{"compound": "monoclinic Li6Ho(BO3)3", "space_group": "P2_1/c", "method": "DFT (r2SCAN)", "electron DOS effective mass [m₀]": 0.70, "Nc at room temperature [cm^-3]": 1.5e+19, "energy difference between the first and second conduction bands [eV]": 0.13, "effective hole mass [m₀]": 2.3, "hole DOS mass mdh [m₀]": 2.5, "VB effective density of states at room temperature [cm^-3]": 9.8e+19}
{"compound": "GaAs/In0.4375Al0.3125Ga0.25P heterojunction on GaAs(001)", "method": "HSE06 + SOC", "Ec(second layer) - Ec(first layer) [eV]": 0.190, "Ev(first layer) - Ev(second layer) [eV]": 0.653, "calculated energy gap of the first layer [eV]": 1.30, "calculated energy gap of the second layer [eV]": 2.15}